First-principles data

When Au2NiMg4 (space group R-3m) is calculated with r²SCAN, the resistivity times mean free path along worst axis is 19.4 ×10⁻¹⁶ Ω m².
We ran r²SCAN on Ga2La3Sr (space group Pmc2_1) and found that its resistivity times mean free path along worst axis is 90.5 ×10⁻¹⁶ Ω m² and its spin polarisation of current is 79 %.
When Ni2Y3Si2 (space group Immm) is calculated with r²SCAN, the resistivity times mean free path along worst axis is 42.4 ×10⁻¹⁶ Ω m².
When La6P3TeS2 (space group C2/m) is calculated with r2SCAN+rVV10, the resistivity times mean free path along worst axis is 26.1 ×10⁻¹⁶ Ω m².